crystal	space group	method	result
In2MoO5	Immm, No. 71	r²SCAN+U	unit cell volume (16 atoms) 230.6 Å³; volume per atom 14.41 Å³
Ba2N2Cl	C2/c	PBEsol	unit cell volume (20 atoms) 452.4 Å³
Zr4AlN3	P63/mmc	PET-OMAD-S (machine-learned potential)	unit cell volume 222.8 Å³; number of atoms in the cell 16; volume per atom 13.93 Å³
La2InGaC2O2	P3m1, No. 156	SevenNet-0+D3(BJ) (machine-learned potential)	unit cell volume (8 atoms) 130.1 Å³; volume per atom 16.26 Å³
RhCuAl2	P4/mmm, No. 123	PBEsol	unit cell volume 52.18 Å³; number of atoms in the cell 4; volume per atom 13.04 Å³
NaTlPb2Cl6	R3	r²SCAN+rVV10	unit cell volume (hexagonal axes, Z = 3) 916.5 Å³
TiTa4Fe5	P4/mmm, No. 123	PBEsol	unit cell volume (10 atoms) 136.1 Å³; volume per atom 13.61 Å³
TaVRh2	P4/mmm, No. 123	PBEsol	unit cell volume (4 atoms) 57.22 Å³
InAl3PAs3	Pmm2	r²SCAN	unit cell volume 188.2 Å³; number of formula units Z 1
CuAgCdSiSe2Te2	P1, No. 1	PET-MAD-S 1.6 (machine-learned potential)	unit cell volume (Z = 1) 213.5 Å³
Hg6Si2O7	C2/m, No. 12	r²SCAN	unit cell volume 511.8 Å³; number of atoms in the cell 30
CdPb4S3Se2	I4/mmm, No. 139	PBEsol	unit cell volume (Z = 2) 517.7 Å³